Calculated properties

| Crystal | Space group | Theory | Result |
|---|---|---|---|
| PtAu3 intermetallic | #194 | DFT-r2SCAN | volume of the unit cell 135.5 Å³; number of atoms in the cell 8 |
| calcium rhenium oxide (Ca9ReO9) | #129 | DFT-PBEsol | volume of the unit cell 513.8 Å³; number of formula units Z 2 |
| cesium magnesium zinc telluride (Cs2MgZn2Te4) | #72 | DFT-r2SCAN | volume of the unit cell 1310 Å³; number of atoms in the cell 36 |
| lead sulfide (PbS) | #63 | vdW-DF2 | volume of the unit cell (Z = 4) 241.8 Å³ |
| copper mercury indium telluride (CuHgInTe3) | #20 | DFT-HSE06 | volume of the unit cell (Z = 4) 771.4 Å³ |
| lead oxide (PbO) | #62 | r2SCAN+rVV10 | volume of the unit cell (8 atoms) 150.2 Å³ |
| titanium chromium nitride (TiCrN2) | #10 | MACE-MPA-0 (machine-learned potential) | volume of the unit cell 106.5 Å³; number of formula units Z 3; volume per atom 8.874 Å³ |
| lanthanum molybdenum iron silicide (La2MoFeSi2) | #115 | SevenNet-0 (machine-learned potential) | volume of the unit cell (6 atoms) 129.3 Å³; volume per atom 21.55 Å³ |